Calculated properties

Formula & Symmetry & Theory & Remark & Result \\
\hline
Ca1 Cu1 Sc1 Se1 Te2 & #63 & HSE06 + SOC & - & intrinsic carrier conc. (T = 600 K) 8.3e+15 per cm³; intrinsic carrier conc. (T = 900 K) 2.7e+17 per cm³ \\
As4 Hg1 Mg1 Si2 & #82 & r²SCAN + SOC & The undoped crystal's own electrons and holes change the coefficient by 10 μV/K or more up to 10¹⁸ per cm³ at 900 K, and the second set's often at heavier doping and lower temperature too. Those values hang on the gap, and on giving electrons and holes the same relaxation time. r2SCAN usually makes a gap too narrow. HSE06 gives these bands a gap of 1.46 eV & intrinsic carrier conc. (T = 600 K) 4.2e+14 per cm³; intrinsic carrier conc. (T = 900 K) 4.3e+16 per cm³ \\
As2 Ge3 Te6 & #160 & HSE06 + SOC & - & intrinsic carrier conc. (T = 300 K) 5e+19 per cm³; intrinsic carrier conc. (T = 600 K) 9.4e+19 per cm³; intrinsic carrier conc. (T = 900 K) 1.6e+20 per cm³ \\
O1 Tl2 & #166 & HSE06 + SOC & - & intrinsic carrier conc. (T = 600 K) 2.1e+16 per cm³; intrinsic carrier conc. (T = 900 K) 7.4e+17 per cm³ \\
As1 B1 Si2 & #122 & r²SCAN + SOC & The undoped crystal's own electrons and holes change the coefficient by 10 μV/K or more up to 10¹⁸ per cm³ at 300 K, up to 10¹⁹ at 600 K and up to 10²⁰ at 900 K, and the second set's often at heavier doping and lower temperature too. Those values hang on the gap, and on giving electrons and holes the same relaxation time. r2SCAN usually makes a gap too narrow. HSE06 gives these bands a gap of 0.58 eV & intrinsic carrier conc. (T = 300 K) 1.4e+17 per cm³; intrinsic carrier conc. (T = 600 K) 4.6e+18 per cm³; intrinsic carrier conc. (T = 900 K) 2e+19 per cm³ \\
Sb8Se9S3 & P-1 & r²SCAN + SOC & The undoped crystal's own electrons and holes change the coefficient by 10 μV/K or more up to 10¹⁸ per cm³ at 900 K, and the second set's often at heavier doping and lower temperature too. Those values hang on the gap, and on giving electrons and holes the same relaxation time. r2SCAN usually makes a gap too narrow. In the DFT code and without spin-orbit coupling, HSE06 gives these bands a gap of 1.48 eV & intrinsic carrier conc. (T = 600 K) 3.4e+15 per cm³; intrinsic carrier conc. (T = 900 K) 2.4e+17 per cm³ \\
Cs7Au5O2 & Immm & r²SCAN + SOC & The undoped crystal's own electrons and holes change the coefficient by 10 μV/K or more up to 10¹⁹ per cm³ at 900 K, and the second set's often at heavier doping and lower temperature too. Those values, of which some even have their sign reversed, hang on the gap, and on giving electrons and holes the same relaxation time. r2SCAN usually makes a gap too narrow. HSE06 gives these bands a gap of 1.71 eV & intrinsic carrier conc. (T = 600 K) 1.4e+16 per cm³; intrinsic carrier conc. (T = 900 K) 6.1e+17 per cm³ \\
As1 Cu3 S2 Se2 & #42 & r²SCAN + SOC & The undoped crystal's own electrons and holes change the coefficient by 10 μV/K or more up to 10²¹ per cm³ at 300 K, up to 10²¹ at 600 K and up to 10²¹ at 900 K, and the second set's often at heavier doping and lower temperature too. Those values hang on the overlap, and on giving electrons and holes the same relaxation time. r2SCAN can close a real gap & intrinsic carrier conc. (T = 300 K) 3.4e+20 per cm³; intrinsic carrier conc. (T = 600 K) 4.3e+20 per cm³; intrinsic carrier conc. (T = 900 K) 5.8e+20 per cm³ \\
Cu3 S2 Te2 V1 & #35 & r²SCAN + SOC & The undoped crystal's own electrons and holes change the coefficient by 10 μV/K or more up to 10¹⁸ per cm³ at 600 K and up to 10¹⁹ at 900 K, and the second set's often at heavier doping and lower temperature too. Those values hang on the gap, and on giving electrons and holes the same relaxation time. r2SCAN usually makes a gap too narrow & intrinsic carrier conc. (T = 600 K) 2.8e+17 per cm³; intrinsic carrier conc. (T = 900 K) 5.2e+18 per cm³ \\
Al1 In1 Se1 Te3 Zn1 & #1 & HSE06 + SOC & - & intrinsic carrier conc. (T = 900 K) 6.2e+14 per cm³ \\
TlC3H2Se & P-1 & HSE06 + SOC & - & intrinsic carrier conc. (T = 900 K) 2e+15 per cm³ \\
Ba1 Ca1 Mg1 Sb2 & #36 & HSE06 + SOC & - & intrinsic carrier conc. (T = 300 K) 2.5e+13 per cm³; intrinsic carrier conc. (T = 600 K) 3.7e+16 per cm³; intrinsic carrier conc. (T = 900 K) 5.9e+17 per cm³ \\
rock-salt CdS & - & HSE06 + SOC & - & intrinsic carrier conc. (T = 900 K) 1.2e+17 per cm³ \\
Ba1 Ca1 Te4 & #125 & HSE06 + SOC & - & intrinsic carrier conc. (T = 600 K) 3.6e+16 per cm³; intrinsic carrier conc. (T = 900 K) 9.8e+17 per cm³ \\
In5SnSb3Te & P1 & HSE06 + SOC & - & intrinsic carrier conc. (T = 300 K) 6.9e+16 per cm³; intrinsic carrier conc. (T = 600 K) 6.2e+17 per cm³; intrinsic carrier conc. (T = 900 K) 2e+18 per cm³ \\
orthorhombic GeSe & - & r²SCAN + SOC & The undoped crystal's own electrons and holes change the coefficient by 10 μV/K or more up to 10¹⁸ per cm³ at 900 K, and the second set's often at heavier doping and lower temperature too. Those values hang on the gap, and on giving electrons and holes the same relaxation time. r2SCAN usually makes a gap too narrow. HSE06 gives these bands a gap of 1.34 eV & intrinsic carrier conc. (T = 600 K) 3.6e+15 per cm³; intrinsic carrier conc. (T = 900 K) 2.3e+17 per cm³ \\
SrGa2Te4 & Cccm & HSE06 + SOC & - & intrinsic carrier conc. (T = 600 K) 5.7e+15 per cm³; intrinsic carrier conc. (T = 900 K) 1.9e+17 per cm³ \\
B2 C2 Ca1 & #140 & r²SCAN + SOC & The undoped crystal's own electrons and holes change the coefficient by 10 μV/K or more up to 10¹⁸ per cm³ at 600 K and up to 10¹⁹ at 900 K, and the second set's often at heavier doping and lower temperature too. Those values hang on the gap, and on giving electrons and holes the same relaxation time. r2SCAN usually makes a gap too narrow. HSE06 gives these bands a gap of 0.98 eV & intrinsic carrier conc. (T = 600 K) 1.9e+17 per cm³; intrinsic carrier conc. (T = 900 K) 3.2e+18 per cm³ \\
Cu3 P1 & #185 & r²SCAN + SOC & The undoped crystal's own electrons and holes change the coefficient by 10 μV/K or more up to 10²¹ per cm³ at 300 K, up to 10²¹ at 600 K and up to 10²¹ at 900 K, and the second set's often at heavier doping and lower temperature too. Those values hang on the overlap, and on giving electrons and holes the same relaxation time. r2SCAN can close a real gap & intrinsic carrier conc. (T = 300 K) 3.2e+20 per cm³; intrinsic carrier conc. (T = 600 K) 3.9e+20 per cm³; intrinsic carrier conc. (T = 900 K) 5.2e+20 per cm³ \\
As1 In3 Se3 & #8 & r²SCAN + SOC & The undoped crystal's own electrons and holes change the coefficient by 10 μV/K or more up to 10¹⁸ per cm³ at 600 K and up to 10¹⁹ at 900 K, and the second set's often at heavier doping and lower temperature too. Those values, of which some even have their sign reversed, hang on the gap, and on giving electrons and holes the same relaxation time. r2SCAN usually makes a gap too narrow. HSE06 gives these bands a gap of 0.91 eV & intrinsic carrier conc. (T = 300 K) 1.1e+15 per cm³; intrinsic carrier conc. (T = 600 K) 2.8e+17 per cm³; intrinsic carrier conc. (T = 900 K) 2.3e+18 per cm³ \\
B2 O4 Pd1 & #122 & r²SCAN + SOC & The undoped crystal's own electrons and holes change the coefficient by 10 μV/K or more up to 10¹⁹ per cm³ at 900 K, and the second set's often at heavier doping and lower temperature too. Those values hang on the gap, and on giving electrons and holes the same relaxation time. r2SCAN usually makes a gap too narrow. HSE06 gives these bands a gap of 2.92 eV; The holes are so heavy that they may hop rather than move in bands, which the calculation assumes & intrinsic carrier conc. (T = 600 K) 3.7e+15 per cm³; intrinsic carrier conc. (T = 900 K) 3.6e+17 per cm³ \\
Ge2 S1 Se1 & #11 & r²SCAN + SOC & The undoped crystal's own electrons and holes change the coefficient by 10 μV/K or more up to 10¹⁸ per cm³ at 900 K, and the second set's often at heavier doping and lower temperature too. Those values hang on the gap, and on giving electrons and holes the same relaxation time. r2SCAN usually makes a gap too narrow. HSE06 gives these bands a gap of 1.52 eV & intrinsic carrier conc. (T = 600 K) 1e+15 per cm³; intrinsic carrier conc. (T = 900 K) 1.1e+17 per cm³ \\